r²SCAN+U gives Ca2CoNbO6 in P21/m a magnetic moment of 0.00 μB/formula unit.
r²SCAN+U+rVV10 gives CsFe<sub>2</sub>Cl<sub>7</sub> in I4/mmm a magnetic moment of 0.00 μB/formula unit.
r2SCAN predicts that Pd<sub>4</sub>Te in Fdd2 has a magnetic moment of 0.00 μB/formula unit.
PBE predicts that Y<sub>2</sub>MgZn<sub>2</sub> in Cmmm has a magnetic moment of 0.00 μB/formula unit.
r²SCAN+rVV10 gives LaTiN<sub>2</sub> in R-3m a magnetic moment of 0.00 μB/formula unit.
PBEsol predicts that YSb<sub>2</sub>O<sub>6</sub> in P-31m has a magnetic moment of 0.00 μB/formula unit.
r²SCAN+rVV10 gives MgPdBi2 in Amm2 a magnetic moment of 0.00 μB/formula unit.
r²SCANh predicts that Cd<sub>2</sub>Zn<sub>2</sub>AsPI<sub>2</sub> in Pc has a magnetic moment of 0.00 μB/formula unit.
r2SCAN predicts that La<sub>2</sub>Fe<sub>2</sub>Ni<sub>15</sub> in R-3m has a magnetic moment of 13.28 μB/formula unit.
r2SCAN predicts that Sc<sub>3</sub>HfC<sub>2</sub> in P3m1 (remark: the magnetic order is undecided) has a magnetic moment of 0.95 μB/formula unit.
r2SCAN gives MgMoF<sub>6</sub> in R-3 (remark: the magnetic order is undecided) a magnetic moment of 2.0 μB/formula unit.
r2SCAN gives HfZr<sub>4</sub>N<sub>5</sub> in I4/m a magnetic moment of 0.00 μB/formula unit.
SCAN predicts that NiAgCu<sub>2</sub> in P-3m1 (remark: doubtful) has a magnetic moment of 0.34 μB/formula unit.
r2SCAN gives Fe3InSn2 in P6/mmm a magnetic moment of 0.00 μB/formula unit.
r²SCAN0 gives EuRu<sub>4</sub>Sb<sub>12</sub> in Im-3 a magnetic moment of 7.00 μB/formula unit.
HSE06 predicts that Fe<sub>3</sub>Pt<sub>2</sub>Ni<sub>2</sub> in P-1 (remark: doubtful: the cells may be in different spin or electronic states, so their differences needn't come from the stated change; another spin order may be lower) has a magnetic moment of 11.88 μB/formula unit.
LDA gives Li<sub>4</sub>MnTe<sub>4</sub> in I-42m (remark: another spin order may be lower) a magnetic moment of 3.00 μB/formula unit.
PBEsol gives Rh4Zn3As in P4/mmm a magnetic moment of 0.00 μB/formula unit.
PBEsol predicts that Li<sub>14</sub>Cu<sub>2</sub>O<sub>9</sub> in P-3 (remark: another spin order may be lower) has a magnetic moment of 2.0 μB/formula unit.
WC gives RbCrSe<sub>2</sub> in I-4m2 (remark: another spin order may be lower) a magnetic moment of 3.0 μB/formula unit.
r²SCAN+rVV10 gives MnTa<sub>3</sub>S<sub>6</sub> in P6<sub>3</sub>/mcm a magnetic moment of 4.39 μB/formula unit.
rev-vdW-DF2 predicts that NbO<sub>2</sub>(NO<sub>3</sub>) in C2/c has a magnetic moment of 0.00 μB/formula unit.
HSE06 gives Ca<sub>12</sub>NiCu<sub>11</sub>As<sub>12</sub> in P-62m a magnetic moment of 0.00 μB/formula unit.
OFR2 predicts that Zr<sub>2</sub>FeLiO<sub>6</sub> in No. 146 (remark: another spin order may be lower) has a magnetic moment of 5.0 μB/formula unit.
r2SCAN gives AcRu<sub>2</sub>Ge<sub>2</sub> in P4/nmm a magnetic moment of 0.00 μB/formula unit.
WC gives V3C2F in P-4m2 (remark: another spin order may be lower) a magnetic moment of 1.65 μB/formula unit.
WC gives La2AuCoSb4 in P-4m2 (remark: another spin order may be lower) a magnetic moment of 1.77 μB/formula unit.
r²SCAN+rVV10 gives Ru<sub>2</sub>O<sub>5</sub> in C2/c a magnetic moment of 0.00 μB/formula unit.
PBEsol gives AuGa in Pnma a magnetic moment of 0.00 μB/formula unit.
LDA gives RhNi5Cu4 in P4/mmm (remark: another spin order may be lower) a magnetic moment of 1.25 μB/formula unit.
PBEsol gives Rh<sub>3</sub>CoAl<sub>4</sub> in P4/mmm a magnetic moment of 0.28 μB/formula unit.
r2SCAN gives Co21Ga2B6 in Fm-3m a magnetic moment of 25.96 μB/formula unit.